First-principles data

Formula; Symmetry; System; Method; Energy of defect formation with the Fermi level at the gap centre [eV]
silver magnesium indium selenide (AgMg2InSe4); #8; antisite In on the Mg sublattice, 2a (0.23, 0, 0.58), allowed μ_i giving the lowest defect ΔH_f; r2SCAN+rVV10 with HSE06 band edges; 0.02